compound	symmetry	method	theoretical band gap [eV]
HfZr$_{2}$Co$_{2}$Pd$_{2}$As$_{4}$	#6	hybrid DFT (HSE06)	0.00
Ca$_{6}$N$_{3}$HI$_{2}$	#164	hybrid DFT (HSE06)	3.12
W2O5	P2/m	hybrid DFT (HSE06)	0.00
BaAgSb	#194	r2SCAN+rVV10	0.26